DFT results

AuRbS$_{3}$Zr [P2$_{1}$/m]
functional: HSE06 hybrid DFT
computed VBM–CBM gap: 0.54 eV